Within WC, Mg2PtCu (I4/mmm) (on the lattice of Mg2PtPd) is found to have a DOS near EF (about ±0.2 eV) of 0.343 states/eV per atom and an average Fermi velocity of 9.418 10⁵ m/s.
Within DFT (PBEsol), Hf2SiO (P6_3/mmc) ((0001)-plane biaxial strain: +1.5%, cell clamped out of plane) is found to have a DOS near EF (about ±0.2 eV) of 0.310 states/eV per atom, an elastic strain energy of 7.302 meV/atom and an avg. in-plane stress (+ = tension) of 5.209 GPa.
Within r²SCAN+SOC, a (101)-oriented TaRu2 surface (I4_1/amd) (film 7.6 angstroms in thickness) is found to have a DOS near EF (about ±0.2 eV) of 1.004 states/eV per atom.
Nb2Mg (I4/mmm) was studied in DFT (r2SCAN), where its DOS near EF (about ±0.2 eV) equals 1.170 states/eV per atom, its average Fermi velocity equals 3.118 10⁵ m/s, its Hill-averaged shear modulus GH equals 40.00 GPa, its Young's modulus E in the Hill approximation equals 104.8 GPa, its elastic stiffness c11 equals 169.8 GPa and its elastic stiffness c12 equals 120.2 GPa.
Au5Cu (Cmmm) was studied in DFT (PBEsol), where its DOS near EF (about ±0.2 eV) equals 0.267 states/eV per atom.
Sn2SiGe3 (Cm) was studied in PBEsol+SOC, where its DOS near EF (about ±0.2 eV) equals 0.031 states/eV per atom.
NbW4Mo2 (Cm) ((001)-plane biaxial strain: +3%, cell clamped out of plane) was studied in DFT (PBEsol), where its DOS near EF (about ±0.2 eV) equals 0.429 states/eV per atom, its elastic strain energy equals 54.00 meV/atom and its avg. in-plane stress (+ = tension) equals 17.24 GPa.
Within optB88-vdW, RuCoPbO6 (P312) (at 8 GPa) is found to have a DOS near EF (about ±0.2 eV) of 0.529 states/eV per atom, a spin polarization ratio near the Fermi energy of 15.66 % and a maximum spin magnetic moment on a single atom of 0.458 Bohr magnetons.
IrAgCu2 (P4/mmm) (at 5 GPa) was studied in hybrid DFT (HSE06), where its DOS near EF (about ±0.2 eV) equals 0.582 states/eV per atom and its average Fermi velocity equals 5.151 10⁵ m/s.
NaFePb2O6 (R3) was studied in PBEsol+SOC, where its DOS near EF (about ±0.2 eV) equals 0.333 states/eV per atom, its maximum spin magnetic moment on a single atom equals 1.975 Bohr magnetons and its largest single-atom μ_orb (magnitude) equals 0.004 Bohr magnetons.
SrHg4Ge3 (P4/mmm) was studied in hybrid DFT (HSE06), where its DOS near EF (about ±0.2 eV) equals 0.216 states/eV per atom, its Hill-averaged shear modulus GH equals 15.03 GPa, its Young's modulus E in the Hill approximation equals 40.93 GPa, its elastic stiffness c11 equals 62.45 GPa, its elastic stiffness c12 equals 45.15 GPa and its elastic stiffness c13 equals 39.76 GPa.
LaRu2Ga3 (P6/mmm) was studied in OFR2, where its DOS near EF (about ±0.2 eV) equals 0.843 states/eV per atom.
Within rev-vdW-DF2, ordered La3As1.5P0.5 (Cm) (ε_[100] = +1.5%, uniaxial) is found to have a DOS near EF (about ±0.2 eV) of 0.792 states/eV per atom, an elastic strain energy of 1.094 meV/atom and a longitudinal stress in uniaxial tension (+) or compression (−) of 0.676 GPa.
Within rMS-RPBEl, Ti7FeN2 (Fm-3m) (remark: not the ground state) is found to have a DOS near EF (about ±0.2 eV) of 0.789 states/eV per atom, a spin polarization ratio near the Fermi energy of 9.31 % and a maximum spin magnetic moment on a single atom of 2.565 Bohr magnetons.
ordered Sn0.5Ge0.5 (Pmna) (ε_[010] = +1%, uniaxial) was studied in MS-B86bl, where its DOS near EF (about ±0.2 eV) equals 0.090 states/eV per atom.
Sr2Zn3Ga4Pb (P-4m2) was studied in AM05, where its DOS near EF (about ±0.2 eV) equals 0.339 states/eV per atom.
LaPdAl4Ge2 (R-3m) was studied in DFT-LDA, where its DOS near EF (about ±0.2 eV) equals 0.251 states/eV per atom.
LaCu2B2C (I4/mmm) was studied in DFT (r2SCAN), where its DOS near EF (about ±0.2 eV) equals 0.347 states/eV per atom, its Drude plasma energy ħω_p averaged over directions equals 4.710 eV, its Drude plasma frequency for light polarized in the basal plane equals 4.885 eV, its free-carrier plasma energy in the c direction equals 4.340 eV, its ρ0λ averaged over transport directions equals 14.34 10⁻¹⁶ Ω m² and its basal-plane ρλ equals 13.37 10⁻¹⁶ Ω m².
a (010)-oriented ZrGe surface (Cmcm) (film 15.1 angstroms in thickness) was studied in DFT (r2SCAN), where its DOS near EF (about ±0.2 eV) equals 0.527 states/eV per atom.
Within hybrid DFT (HSE06), EuCdPb (P6_3mc) is found to have a DOS near EF (about ±0.2 eV) of 0.087 states/eV per atom, a spin polarization ratio near the Fermi energy of 33.44 % and a maximum spin magnetic moment on a single atom of 7.001 Bohr magnetons.
Within MGGAC, Co6PtNi (Pmm2) is found to have a DOS near EF (about ±0.2 eV) of 0.720 states/eV per atom, a spin polarization ratio near the Fermi energy of -62.31 % and a maximum spin magnetic moment on a single atom of 1.964 Bohr magnetons.
Within r²SCAN+D4, In4BAs4Sb (R3m) is found to have a DOS near EF (about ±0.2 eV) of 0.067 states/eV per atom.
Within DFT (PBEsol), BaSrGa (F-43m) is found to have a DOS near EF (about ±0.2 eV) of 1.132 states/eV per atom, an average Fermi velocity of 2.784 10⁵ m/s, a Hill-averaged shear modulus GH of 11.14 GPa, a Young's modulus E in the Hill approximation of 28.35 GPa, an elastic stiffness c11 of 45.03 GPa and an elastic stiffness c12 of 8.59 GPa.
ZrNiSi (P4/nmm) was studied in hybrid DFT (HSE06), where its DOS near EF (about ±0.2 eV) equals 0.385 states/eV per atom.